Calculated properties

| compound | space group | theory | calculated minimum direct band gap [eV] | calculated electronic band gap Eg with SOC included [eV] | calculated minimum direct band gap with spin-orbit coupling [eV] |
|---|---|---|---|---|---|
| CsBaSb | P63/mmc | hybrid DFT (HSE06) | 1.21 | 0.95 | 1.15 |